Computed values

Crystal; Symmetry; System; Method; Energy of the lowest bright exciton [eV]; Refractive index at 589 nm with excitons
rhombohedral N2 O2 Pt1; R-3m; under 2 GPa pressure; HSE06+BSE; 3.333; 2.449